We ran r2SCAN+rVV10 with HSE06 band edges on monoclinic SrGeO$_3$(11$\bar{1}$) on top of orthorhombic SrH$_2$(100) and found that its barrier height for holes going from the film to the substrate is -3.10 eV and its barrier height for electrons going from the substrate to the film is -2.05 eV.

When holes in Sr2Pb (Pnma) is calculated with HSE06 + SOC, the 900 K Seebeck coefficient when doped to 1e+18 carriers per cubic centimeter is -120 μV/K, the 900 K Seebeck coefficient when doped to 1e+19 carriers per cubic centimeter is -24 μV/K, the 900 K Seebeck coefficient when doped to 1e+20 carriers per cubic centimeter is 179 μV/K and the 900 K Seebeck coefficient when doped to 1e+21 carriers per cubic centimeter is 69 μV/K.

When hole-type charge carriers in tetragonal cadmium diphosphide is calculated with r2SCAN + SOC, the 900 K Seebeck coefficient when doped to 1e+18 carriers per cubic centimeter is 746 μV/K, the 900 K Seebeck coefficient when doped to 1e+19 carriers per cubic centimeter is 548 μV/K, the 900 K Seebeck coefficient when doped to 1e+20 carriers per cubic centimeter is 350 μV/K and the 900 K Seebeck coefficient when doped to 1e+21 carriers per cubic centimeter is 157 μV/K.

We ran DFT (r2SCAN) on InAu$_2$Pd$_9$ (P4/mmm, tetragonal) and found that its formation enthalpy is -0.21 eV/atom.

When electrons in Ag3SbSe2S2 (C2) is calculated with r2SCAN + SOC (remark: The undoped crystal's own electrons and holes change the coefficient by 10 μV/K or more up to 10¹⁸ per cm³ at 900 K, and the second set's often at heavier doping and lower temperature too. Those values hang on the gap, and on giving electrons and holes the same relaxation time. r2SCAN usually makes a gap too narrow. HSE06 gives these bands a gap of 1.07 eV), the 900 K Seebeck coefficient when doped to 1e+18 carriers per cubic centimeter is -250 μV/K, the 900 K Seebeck coefficient when doped to 1e+19 carriers per cubic centimeter is -254 μV/K and the 900 K Seebeck coefficient when doped to 1e+20 carriers per cubic centimeter is -125 μV/K.

When an O interstitial in K$_4$B$_{10}$O$_{19}$H$_4$ (C2/c, monoclinic) is calculated with r2SCAN with HSE06 band edges, the (0/−1) CTL above the VBM is 2.42 eV, the (0/−1) CTL below the CBM is 4.59 eV, the (−1/−2) CTL above the VBM is 3.45 eV and the (−1/−2) CTL below the CBM is 3.56 eV.

We ran DFT (r2SCAN) on FrAsTeO$_6$ (P312, trigonal) and found that its energy offset between the first and second valence bands is 0.06 eV.

When PtSrSb (P$\bar{6}$m2, hexagonal) is calculated with r2SCAN+rVV10, the Sr 4d partial density of states at the Fermi level per eV per Sr atom is 0.33, the Pt 5d partial density of states at the Fermi level per eV per Pt atom is 0.50, the Sb 5s partial density of states at the Fermi level per eV per Sb atom is 0.025 and the Sb 5p partial density of states at the Fermi level per eV per Sb atom is 0.76.